r2SCAN+rVV10 run on tetragonal urea (CH4ON2) finished: density = 1.43 g/cc, energy relative to the most stable decomposition products = 2 meV per atom, cohesive energy = 4.26 eV/atom
DFT-r2SCAN run on rhombohedral Hf8C4N [R-3m, rhombohedral], silicon dopant on a carbon site (site 1 of 2), 1/8 substitution finished: substitutional energy = 2.79 eV
DFT-r2SCAN run on SrCu2SeS [Cmcm] finished: modulus of the copper nuclear quadrupole coupling e²Qq/h = 20.2 MHz, maximum copper nuclear quadrupole resonance (NQR) frequency = 10.2 MHz, V_zz(Se) = -24.8 ×10²¹ V/m², EFG asymmetry (Se) = 0.57, V_zz(S) = 8.80 ×10²¹ V/m², EFG asymmetry (S) = 0.19
DFT-r2SCAN run on Ca2GdTaO6 [Pc] finished: electron mass parallel to the b-axis = 4.4 m_0, effective mass of conduction electrons along a direction inclined 19° to the reciprocal lattice vector a* = 4.6 m_0, electron effective mass at 19° from the c axis = 11 m_0
r2SCAN+rVV10 run on Cs3Rb5H8 [R-3m] finished: energy above the convex hull = 8 meV per atom, cohesive energy = 1.85 eV/atom, density = 3.08 g/cc
DFT-r2SCAN run on monoclinic Tl2ScF5 [C2/c, monoclinic] finished: 6s-projected electron count per Tl site in the occupied bands = 1.8, normalized first moment of the occupied Tl 6s projected density of states about the VBM = -1.89 eV, 6p-projected electron count per Tl site in the occupied bands = 0.5, normalized first moment of the occupied Tl 6p projected density of states about the VBM = -2.94 eV, 3d-projected electron count per Sc site in the occupied bands = 1.0, normalized first moment of the occupied Sc 3d projected density of states about the VBM = -3.52 eV
r2SCAN+rVV10 run on hexagonal WMo3S8 [P-6m2, hexagonal], at T = 600 K finished: phonon thermal conductivity along the a axis = 62 W/(m K), lattice thermal conductivity along the b axis = 62 W/(m K), κ_lat (c axis) = 0.72 W/(m K)
SCAN run on monoclinic Ta2NbAsO10 [Cm, monoclinic] (remark: doubtful: it includes the strain energy of another functional's geometry) finished: formation energy per atom = -2.50 eV/atom
DFT-r2SCAN run on Mg3Ga [I4/mmm] finished: volume-normalised absorption cross-section of a small spherical particle in water over 400–700 nm = 6.1 μm²/μm³, volume-normalised absorption cross-section of a small spherical particle in water over 700–1350 nm = 1.9 μm²/μm³
MS0 run on tetragonal BaAg2Cl8 [I422, tetragonal] finished: formation energy per atom = -0.97 eV/atom
DFT-r2SCAN run on tetragonal Hf4ON [I4_1md, tetragonal] finished: electronic DOS at the Fermi energy = 0.38 per eV per atom
B3LYP run on hexagonal tungsten tetraboride (WB4) [P6_3/mmc, hexagonal] finished: elastic stiffness constant C33 = 990 GPa, elastic stiffness constant C44 = 137 GPa, elastic stiffness constant C66 = 218 GPa
DFT-r2SCAN run on orthorhombic Ba3AlHO4 [Pnma, orthorhombic] finished: calculated bandgap = 4.55 eV
DFT-r2SCAN run on Er2Cu2In [P4/mbm] finished: wavelength of the dip in reflectivity = 510 nm, R_min at the reflectivity dip = 42 %
r2SCAN+rVV10 run on tetragonal SrYBi [I4/mmm, tetragonal] finished: formation energy per atom = -0.88 eV/atom
DFT-r2SCAN run on K4ScPu3O12 [Im-3m] finished: energy above the convex hull = 46 meV per atom, cohesive energy = 5.29 eV/atom, density = 6.33 g/cc, formation energy with SOC = -2.800 eV/atom
vdW-DF-cx run on orthorhombic V2Rh3 [Immm, orthorhombic], 12 GPa finished: electronic density of states near the Fermi level (within about 0.2 eV) = 1.026 states/eV per atom
DFT-r2SCAN run on hexagonal CaRu2Al9 [P6/mmm, hexagonal] finished: worst-axis ρ_0λ = 47.4 ×10⁻¹⁶ Ω m²
DFT-r2SCAN run on tetragonal WPt12Ga3 [P4/mmm, tetragonal] finished: average Bader volume per W atom = 12.3 Å3, average Bader volume per Pt atom = 16.4 Å3, average Bader volume per Ga atom = 10.5 Å3
DFT-r2SCAN run on Pt2InBi [P-6m2] finished: shear modulus μ = 40 GPa, elastic modulus = 108 GPa
DFT-r2SCAN run on orthorhombic Ba4Au3Ga [Pmm2, orthorhombic] finished: interband part of Im ε(ω) at a photon energy of 3 eV = 5.0, interband part of Im ε(ω) at a photon energy of 5 eV = 5.8
r2SCAN with hybrid band edges run on a-Ga0.8Nb0.2O1.7–ML MoS2 interface (remark: a learned potential made the glass; this method failed its lab check) finished: ΔE_c (Ga0.8Nb0.2O1.7 relative to MoS2) = 0.733 eV, ΔE_v (MoS2 relative to Ga0.8Nb0.2O1.7) = 2.585 eV
DFT-r2SCAN run on orthorhombic SrRh2Al3 [Cmcm, orthorhombic] finished: closest Rh–Al contact distance = 2.47 Å, closest Sr–Al contact distance = 3.19 Å
r2SCAN+rVV10 with HSE06 band edges run on MoP(10-10) [P-6m2]/C(100) [Fd-3m] contact (remark: this method failed a lab check: a barrier's change between two metals on one substrate) finished: barrier height Φ_Bn = 4.00 eV, barrier height Φ_Bp = 1.30 eV